PBE predicts that Mn1 O2 [P2/m] has a total magnetic moment per atom of 0.00 Bohr magnetons per atom. r²SCAN predicts that ordered Ga₀.₅Al₀.₅N [P3m1] has a lowest q = 0 optical phonon frequency ν_opt (minus sign if imaginary) of 190.6 cm^-1.